Calculated properties

NiPt (Cm) was studied in DFT (r2SCAN), where its states at the Fermi level equals 0.75 per eV per atom.
Within DFT (r2SCAN), Zr8Pd3Cu (No. 123) is found to have a states at the Fermi level of 0.62 per eV per atom.
Within DFT (r2SCAN), Hf3Bi (No. 63) is found to have a states at the Fermi level of 0.84 per eV per atom.
Within r2SCAN+rVV10, La6Bi2AsSe3 (No. 12) is found to have a states at the Fermi level of 0.41 per eV per atom.